1. IrLa2Ba [R-3m, no. 166]: HSE06 hybrid DFT unit cell volume (hexagonal axes, Z = 3) 502.9 Å³, volume per atom 41.91 Å³
2. In8Co [P-62m, no. 189]: r2SCAN meta-GGA unit cell volume 210.6 Å³, number of atoms in the cell 9, volume per atom 23.40 Å³
3. NiCo [P-6m2, no. 187]: r2SCAN meta-GGA conventional cell volume (2 atoms) 21.18 Å³, volume per atom 10.59 Å³
4. ZnCdPt2 [P4/mmm, no. 123]: r2SCAN meta-GGA volume of the unit cell (4 atoms) 62.24 Å³
5. SrMg5N2Sb2 [I4/mmm]: DFT-LDA cell volume (Z = 2) 351.0 Å³
6. YAt3 [Cmcm, no. 63]: PET-MAD-S 1.6+D3(BJ) (machine-learned potential) cell volume V 623.4 Å³, number of atoms in the cell 16
7. Mg2YSi2 [I4/mmm]: r2SCAN meta-GGA unit cell volume (Z = 2) 200.6 Å³
8. AlGaP2 [C2/m, no. 12]: GFN1-xTB (tight binding) cell volume (16 atoms) 369.6 Å³
9. Ti3ZrSi4 [P2_1/m, no. 11]: r2SCAN meta-GGA conventional cell volume 248.6 Å³, number of formula units Z 2
10. CrRh2In [I4/mmm]: DFT-LDA cell volume (8 atoms) 114.1 Å³
11. Ni2NbZrGe2 [Pmn2_1, no. 31]: SevenNet-0 (machine-learned potential) volume of the unit cell (12 atoms) 181.8 Å³
12. Mg27Te23S4 [F-43m, no. 216]: r2SCAN+rVV10 cell volume (216 atoms) 6815 Å³
13. MoNaCsCl6 [P312, no. 149]: r2SCAN+rVV10 unit cell volume (9 atoms) 296.9 Å³
14. SrAg3Ga [I4mm]: PBEsol+U conventional cell volume (Z = 2) 219.8 Å³
15. Ge5Sn [P3m1, no. 156]: GFN1-xTB (tight binding) cell volume V 153.5 Å³, number of formula units Z 1, volume per atom 25.58 Å³
16. GeAs2Se4 [R-3m, no. 166]: vdW-DF-cx unit-cell volume (hexagonal axes) 467.2 Å³, number of formula units Z 3, volume per atom 22.25 Å³
17. V3HfB4 [Pmm2, no. 25]: r2SCAN meta-GGA volume of the conventional unit cell (Z = 1) 79.76 Å³
18. KCsPoO3 [P-3m1, no. 164]: r2SCAN meta-GGA cell volume 279.5 Å³, number of formula units Z 2
19. MgCaBa3 [Cmcm, no. 63]: PET-MAD-S 1.6 (machine-learned potential) unit cell volume 1003 Å³, number of formula units Z 4
20. AlIn2Sb3 [P3m1, no. 156]: SevenNet-l3i5+D3(BJ) (machine-learned potential) volume of the unit cell (6 atoms) 197.8 Å³
21. CrScSr3O6 [R-3c, no. 167]: PBE+U unit cell volume (hexagonal axes, 66 atoms) 920.0 Å³
22. Sn3As4 [P6_3/m, no. 176]: DFT-LDA unit cell volume (Z = 2) 427.8 Å³, volume per atom 30.55 Å³
23. MoW4 [Fmmm, no. 69]: EAM (force field) volume of the conventional unit cell 316.9 Å³, number of formula units Z 4
24. Li2KAsS4 [I-42m, no. 121]: DFT-LDA cell volume (16 atoms) 330.8 Å³
25. CsMoO2F3 [Imma]: r2SCAN meta-GGA cell volume V (28 atoms) 513.5 Å³
26. InAg2S2I [Pnma, no. 62]: r2SCAN+rVV10 unit-cell volume 620.6 Å³, number of atoms in the cell 24, volume per atom 25.86 Å³
27. Sc6Pd5 [Immm]: r2SCAN meta-GGA conventional cell volume 419.3 Å³, number of formula units Z 2, volume per atom 19.06 Å³
28. Zn2PbBaO2S2 [P3m1, no. 156]: rev-vdW-DF2 unit-cell volume (8 atoms) 163.3 Å³, volume per atom 20.41 Å³
29. RhAgCs2F6 [Fm-3m, no. 225]: DFT (PBEsol) cell volume 679.4 Å³, number of formula units Z 4
30. Cu4Pt5Rh [P4/mmm, no. 123]: r2SCAN meta-GGA cell volume 136.8 Å³, number of formula units Z 1
31. SnPb2Se3 [P-3m1]: DFT (PBEsol) unit cell volume 166.2 Å³, number of atoms in the cell 6
32. ZnPtRhTi [I-4m2, no. 119]: PET-OMat-S (machine-learned potential) volume of the unit cell (8 atoms) 117.1 Å³